Computed values

tarapacaite (K2CrO4) by r2SCAN+D3 → ΔEf -2.18 eV atom⁻¹ [measured: formation enthalpy = -2.048 eV/atom (orthorhombic, 298 K)]
SrMgPd [Pnma] by r²SCAN → ΔEf -0.54 eV atom⁻¹
MgZnGe [P6_3/mmc] by r2SCAN+SOC → ΔEf -0.07 eV atom⁻¹
η-Ta2N3 by r²SCAN → ΔEf -1.24 eV atom⁻¹
Cd3Zn2Se3STe [Cm] by HSE06 → ΔEf -0.75 eV atom⁻¹
NaMg4P3 [R-3m] by r2SCAN+rVV10 → ΔEf -0.76 eV atom⁻¹
InAlO2 [Pbca] by HSE06 → ΔEf -2.11 eV atom⁻¹
AlB2-type MnB2 [P6/mmm] by rev-vdW-DF2 → ΔEf -0.31 eV atom⁻¹ [measured: formation enthalpy = -94.1 kJ/mol, or -0.325 eV/atom (hexagonal, 298.15 K)]
WRu3CoSi5 [P4mm] by GGA-PBEsol → ΔEf -0.50 eV atom⁻¹
Cs2Au2HfSe4 [C222] by LDA (remark: doubtful: it includes the strain energy of another functional's geometry) → ΔEf -0.93 eV atom⁻¹
Ga4SnSe7 [Pc] by r2SCAN+rVV10, corrected for spin-orbit coupling → ΔEf -0.66 eV atom⁻¹
La4RuAu3 [Pm] by r²SCAN → ΔEf -0.75 eV atom⁻¹
Ga2InB3AsSb5 [Pmm2] by r²SCAN → ΔEf 0.22 eV atom⁻¹
TiGe3C4 [P3m1] by PET-MAD-S 1.6 (machine-learned potential) → ΔEf 0.22 eV atom⁻¹
Sr2RuNbO6 [I4_122] by SCAN → ΔEf -2.70 eV atom⁻¹
Sr8PdN4 [R-3m] by r2SCAN+rVV10 → ΔEf -0.69 eV atom⁻¹
ScPdNi4 [F-43m] by SCAN+rVV10 → ΔEf -0.37 eV atom⁻¹
PTe [I4/mmm] by GGA-PBEsol → ΔEf 0.20 eV atom⁻¹
BaAg2SiS4 [I222] by r²SCAN → ΔEf -1.07 eV atom⁻¹
Ti2VAl [Fm-3m], treated as non-magnetic by r²SCAN → ΔEf -0.17 eV atom⁻¹
ZrNbRuC [P6_3mc] by r2SCAN+SOC → ΔEf -0.50 eV atom⁻¹
Mg3Te2Se [Cc] by r2SCANh → ΔEf -1.23 eV atom⁻¹
Zr5Fe4Co [P4/mmm] by r²SCAN → ΔEf -0.09 eV atom⁻¹
Sr2AgP [R-3m] by LAK → ΔEf -0.82 eV atom⁻¹
Pt5SnGe [P4/mmm] by r²SCAN → ΔEf -0.42 eV atom⁻¹
CsAlS2 [C2/c] by GGA-PBEsol → ΔEf -1.36 eV atom⁻¹
K2IrBr6 [C2/m] by HSE06 (remark: doubtful: it includes the strain energy of another functional's geometry) → ΔEf -1.10 eV atom⁻¹
Ti3VTe6 [R-3] by r²SCAN → ΔEf -0.82 eV atom⁻¹
Cs2CO3 [P2_1/c] by r²SCAN → ΔEf -1.88 eV atom⁻¹ [measured: formation enthalpy = -1139.7 kJ/mol (298 K)]
AgCoF5 [C2/m] by r2SCAN+U → ΔEf -1.78 eV atom⁻¹
CrFeB8 [P2_1/c] by r²SCAN → ΔEf -0.17 eV atom⁻¹
Ni6PtB3 [P21/m] by r²SCAN → ΔEf -0.20 eV atom⁻¹